DFT results

Task: estimate the r²SCAN with spin–orbit coupling result for Tl2CdSiS4 (space group I-42m).
Answer: energy separation of the spin-split valence bands 0.00 meV, CB spin splitting 5 meV and conduction-band spin-splitting coefficient α 0.16 eV Å

Task: estimate the r²SCAN with spin–orbit coupling result for ordered K0.75Li0.25Si (space group Pnma).
Answer: energy separation of the spin-split valence bands 0.00 meV, linear spin-splitting coefficient for holes 0.00 eV Å, CB spin splitting 0.00 meV and conduction-band spin-splitting coefficient α 0.00 eV Å

Q: What does r²SCAN with spin–orbit coupling give for C12H12F4O8Zn (space group P-1)?
A: The energy separation of the spin-split valence bands is 0.00 meV, the linear spin-splitting coefficient for holes is 0.00 eV Å, the CB spin splitting is 0.00 meV and the conduction-band spin-splitting coefficient α is 0.00 eV Å.

Q: What does r²SCAN with spin–orbit coupling give for SrY2O4 (space group Cmcm)?
A: The energy separation of the spin-split valence bands is 0.00 meV, the linear spin-splitting coefficient for holes is 0.00 eV Å, the CB spin splitting is 0.00 meV and the conduction-band spin-splitting coefficient α is 0.00 eV Å.

Q: What does r²SCAN with spin–orbit coupling give for Bi2Se3 (space group P-3m1)?
A: The energy separation of the spin-split valence bands is 0.00 meV, the linear spin-splitting coefficient for holes is 0.00 eV Å, the CB spin splitting is 0.00 meV and the conduction-band spin-splitting coefficient α is 0.00 eV Å.

Task: estimate the r²SCAN with spin–orbit coupling result for C14H12Br2O6Zn (space group C2/c).
Answer: energy separation of the spin-split valence bands 0.00 meV, linear spin-splitting coefficient for holes 0.00 eV Å, CB spin splitting 0.00 meV and conduction-band spin-splitting coefficient α 0.00 eV Å

Q: What does r²SCAN with spin–orbit coupling give for γ-TaON?
A: The energy separation of the spin-split valence bands is 0.00 meV, the linear spin-splitting coefficient for holes is 0.00 eV Å, the CB spin splitting is 0.00 meV and the conduction-band spin-splitting coefficient α is 0.00 eV Å.

Q: What does r²SCAN with spin–orbit coupling give for TlSeO2F (space group P21/m)?
A: The energy separation of the spin-split valence bands is 0.00 meV, the linear spin-splitting coefficient for holes is 0.00 eV Å, the CB spin splitting is 0.00 meV and the conduction-band spin-splitting coefficient α is 0.00 eV Å.

Q: What does r²SCAN with spin–orbit coupling give for BaCaCdBr6 (space group P-31c)?
A: The energy separation of the spin-split valence bands is 0.00 meV, the linear spin-splitting coefficient for holes is 0.00 eV Å, the CB spin splitting is 0.00 meV and the conduction-band spin-splitting coefficient α is 0.00 eV Å.

Task: estimate the r²SCAN with spin–orbit coupling result for KAgZrS3 (space group P21/m).
Answer: energy separation of the spin-split valence bands 0.00 meV, linear spin-splitting coefficient for holes 0.00 eV Å, CB spin splitting 0.00 meV and conduction-band spin-splitting coefficient α 0.00 eV Å

Task: estimate the r²SCAN with spin–orbit coupling result for Cs6UO6 (space group R-3).
Answer: energy separation of the spin-split valence bands 0.00 meV, linear spin-splitting coefficient for holes 0.00 eV Å, CB spin splitting 0.00 meV and conduction-band spin-splitting coefficient α 0.00 eV Å

Q: What does r²SCAN with spin–orbit coupling give for FrLuF4 (space group C2/c)?
A: The energy separation of the spin-split valence bands is 0.00 meV, the linear spin-splitting coefficient for holes is 0.00 eV Å, the CB spin splitting is 0.00 meV and the conduction-band spin-splitting coefficient α is 0.00 eV Å.

Q: What does r²SCAN with spin–orbit coupling give for RbNa2CuS2 (space group I4/mmm)?
A: The energy separation of the spin-split valence bands is 0.00 meV, the linear spin-splitting coefficient for holes is 0.00 eV Å, the CB spin splitting is 0.00 meV and the conduction-band spin-splitting coefficient α is 0.00 eV Å.

Q: What does r²SCAN with spin–orbit coupling give for Ca8Zn4Ge5Si3O28 (space group P1)?
A: The energy separation of the spin-split valence bands is 0.00 meV and the CB spin splitting is 0.00 meV.

Q: What does r²SCAN with spin–orbit coupling give for Y2MgPtO6 (space group R3)?
A: The energy separation of the spin-split valence bands is 28 meV, the linear spin-splitting coefficient for holes is 0.20 eV Å, the CB spin splitting is 1 meV and the conduction-band spin-splitting coefficient α is 0.06 eV Å.

Q: What does r²SCAN with spin–orbit coupling give for C13H11Cl2NO2S (space group P-1)?
A: The energy separation of the spin-split valence bands is 0.00 meV, the linear spin-splitting coefficient for holes is 0.00 eV Å, the CB spin splitting is 0.00 meV and the conduction-band spin-splitting coefficient α is 0.00 eV Å.

Q: What does r²SCAN with spin–orbit coupling give for SrAg2TiS4 (space group I222)?
A: The energy separation of the spin-split valence bands is 0.00 meV, the linear spin-splitting coefficient for holes is 0.18 eV Å, the CB spin splitting is 0.00 meV and the conduction-band spin-splitting coefficient α is 0.15 eV Å.

Task: estimate the r²SCAN with spin–orbit coupling result for CsLiPbS2 (space group C2/m).
Answer: energy separation of the spin-split valence bands 0.00 meV, linear spin-splitting coefficient for holes 0.00 eV Å, CB spin splitting 0.00 meV and conduction-band spin-splitting coefficient α 0.00 eV Å

Q: What does r²SCAN with spin–orbit coupling give for Cs3SnGe2Cl9 (space group P-3m1)?
A: The energy separation of the spin-split valence bands is 0.00 meV, the linear spin-splitting coefficient for holes is 0.00 eV Å, the ΔSO (conduction band) is 0.32 eV, the CB spin splitting is 0.00 meV and the conduction-band spin-splitting coefficient α is 0.00 eV Å.

Q: What does r²SCAN with spin–orbit coupling give for PtB2S4O16 (space group P-1)?
A: The energy separation of the spin-split valence bands is 0.00 meV, the linear spin-splitting coefficient for holes is 0.00 eV Å, the CB spin splitting is 0.00 meV and the conduction-band spin-splitting coefficient α is 0.00 eV Å.

Q: What does r²SCAN with spin–orbit coupling give for Ba3Ta2S8 (space group R-3m)?
A: The energy separation of the spin-split valence bands is 0.00 meV, the linear spin-splitting coefficient for holes is 0.00 eV Å, the CB spin splitting is 0.00 meV and the conduction-band spin-splitting coefficient α is 0.00 eV Å.

Task: estimate the r²SCAN with spin–orbit coupling result for C8HKN4O2 (space group P21/c).
Answer: energy separation of the spin-split valence bands 0.00 meV, linear spin-splitting coefficient for holes 0.00 eV Å, CB spin splitting 0.00 meV and conduction-band spin-splitting coefficient α 0.00 eV Å

Task: estimate the r²SCAN with spin–orbit coupling result for NaLa2PaS6 (space group R3).
Answer: energy separation of the spin-split valence bands 44 meV, linear spin-splitting coefficient for holes 0.25 eV Å, CB spin splitting 49 meV and conduction-band spin-splitting coefficient α 0.16 eV Å

Q: What does r²SCAN with spin–orbit coupling give for C12H30N4O4 (space group P-1)?
A: The energy separation of the spin-split valence bands is 0.00 meV, the linear spin-splitting coefficient for holes is 0.00 eV Å, the CB spin splitting is 0.00 meV and the conduction-band spin-splitting coefficient α is 0.00 eV Å.